First-principles data

At the Boltzmann equation in r2SCAN level, orthorhombic-I HfO2 (Pbca) (temperature: 300) shows an average lattice thermal conductivity at room temperature from the Boltzmann transport equation with r2SCAN of 14.60 W/(m K), a smallest principal value of the lattice thermal conductivity tensor at room temperature calculated with the r²SCAN functional of 13.3 W/(m K), an anisotropy factor κ_lat(max)/κ_lat(min) at room temperature from the BTE with the r2SCAN meta-GGA of 1.17, a mean ratio of phonon line width to phonon frequency at room temperature (DFT-BTE, r2SCAN) of 1.40 % and an off-diagonal share of the lattice thermal conductivity at room temperature from r2SCAN Boltzmann transport of 3.56 %. Measurements on HfO2 (monoclinic, P21/c) find a thermal conductivity of 1.67 W/(m K) (311 K).
At the Boltzmann equation in r2SCAN level, MnGe2O6 (P42/mnm) (temperature: 300, grain: 20) (remark: without scattering by spins) shows an average lattice thermal conductivity at room temperature from the Boltzmann transport equation with r2SCAN of 36.55 W/(m K), a r2SCAN BTE phonon thermal conductivity κ_ph in the direction of poorest heat conduction at room temperature of 32.53 W/(m K), an anisotropy factor κ_lat(max)/κ_lat(min) at room temperature from the BTE with the r2SCAN meta-GGA of 1.37 and an average lattice thermal conductivity at room temperature for a grain size of 20 nm (r2SCAN) of 10.1 W/(m K).
At the Boltzmann equation in r2SCAN level, calcite-type AlBO3 (temperature: 300) shows an average lattice thermal conductivity at room temperature from the Boltzmann transport equation with r2SCAN of 44.32 W/(m K), a smallest principal value of the lattice thermal conductivity tensor at room temperature calculated with the r²SCAN functional of 42.5 W/(m K), an anisotropy factor κ_lat(max)/κ_lat(min) at room temperature from the BTE with the r2SCAN meta-GGA of 1.06, a mean ratio of phonon line width to phonon frequency at room temperature (DFT-BTE, r2SCAN) of 0.55 % and an off-diagonal share of the lattice thermal conductivity at room temperature from r2SCAN Boltzmann transport of 1.03 %.
According to Boltzmann equation in r2SCAN, orthorhombic Cs2TlCdGaSe4 (#19) (temperature: 300) has an average lattice thermal conductivity at room temperature from the Boltzmann transport equation with r2SCAN of 0.23 W/(m K), a r2SCAN BTE phonon thermal conductivity κ_ph in the direction of poorest heat conduction at room temperature of 0.18 W/(m K), an anisotropy factor κ_lat(max)/κ_lat(min) at room temperature from the BTE with the r2SCAN meta-GGA of 1.94, a mean relative phonon linewidth at room temperature (r2SCAN) of 6.1 % and a relative coherence contribution to the lattice thermal conductivity at room temperature (r2SCAN) of 48 %.
According to Boltzmann equation in r2SCAN, orthorhombic AlAsO4 (#65) (temperature: 300, grain: 20) has an average lattice thermal conductivity at room temperature from the Boltzmann transport equation with r2SCAN of 49.84 W/(m K), a r2SCAN BTE phonon thermal conductivity κ_ph in the direction of poorest heat conduction at room temperature of 26.77 W/(m K), an anisotropy factor κ_lat(max)/κ_lat(min) at room temperature from the BTE with the r2SCAN meta-GGA of 2.55, a mean ratio of phonon line width to phonon frequency at room temperature (DFT-BTE, r2SCAN) of 0.80 %, an off-diagonal share of the lattice thermal conductivity at room temperature from r2SCAN Boltzmann transport of 0.69 % and an average lattice thermal conductivity at room temperature for a grain size of 20 nm (r2SCAN) of 14.4 W/(m K).
At the Boltzmann equation in r2SCAN level, monoclinic Zn3Ga2Se6 (#8) (temperature: 300, grain: 20) shows an average lattice thermal conductivity at room temperature from the Boltzmann transport equation with r2SCAN of 6.90 W/(m K), a r2SCAN BTE phonon thermal conductivity κ_ph in the direction of poorest heat conduction at room temperature of 6.43 W/(m K), an anisotropy factor κ_lat(max)/κ_lat(min) at room temperature from the BTE with the r2SCAN meta-GGA of 1.14, a mean ratio of phonon line width to phonon frequency at room temperature (DFT-BTE, r2SCAN) of 1.10 %, an off-diagonal share of the lattice thermal conductivity at room temperature from r2SCAN Boltzmann transport of 1.56 % and an average lattice thermal conductivity at room temperature for a grain size of 20 nm (r2SCAN) of 1.59 W/(m K).